Computed values

Formula; Space group; System; Functional; Remark; Result
MoPd4; I4/m; -; DFT (r2SCAN); metallic, and in good metals electrons carry most of the heat; "κel at room temperature from the Wiedemann–Franz relation 29 W/(m·K); bulk modulus divided by modulus of rigidity 2.62; longitudinal speed of sound 5.31 km/s; transverse acoustic velocity 2.67 km/s; average sound velocity 2.99 km/s; characteristic Debye temperature Θ 363 K; amorphous limit of the lattice thermal conductivity 0.98 W/(m·K)"
FeIrNbRu; Pmmm; -; r2SCAN with spin–orbit coupling; -; Fe orbital moment for magnetization along the b axis 0.054 μ_B
Al3FeHo2(11-20) slab; R-3m; -; r2SCAN+rVV10; -; surface energy σ 1.74 J/m^2
Cl3Cr; C2/m; absolute temperature 600 K; r2SCAN+U+rVV10; -; "median vg (heat carriers, highest-κ direction) 2.4 km/s; median phonon scattering time for heat-carrying modes in the direction of best heat conduction 4.5 ps"
CuAu-I In0.5Al0.5As; -; Al-on-In antisite (Al_In), in the growth limit that most favours this defect; r2SCAN+rVV10 with HSE06 band edges; -; E_form (EF at midgap) 0.00 eV
wolframite-type GaO4Ta; -; Na incorporated on the Ta sublattice (Na_Ta), sublattice concentration 1/8; AM05; -; "cell spin magnetic moment 4.002 μ_B; highest spin magnetic moment among all atomic sites 0.591 μ_B"
a-ZrBaTiOx (Zr:Ba:Ti = 65:19:16); -; -; r2SCAN+rVV10; "a learned potential made the glass; this method failed its lab check; its conductivities tend to be low"; Allen–Feldman κ at 600 K 0.953 W/(m·K)
ordered InSb0.125As0.875; F-43m; absolute temperature 600 K; r2SCAN+rVV10; -; "third- to second-order force ratio F3/F2 in percent at classical thermal displacements 25; percent 4-phonon contribution to τ⁻¹ of heat-carrying phonons 31"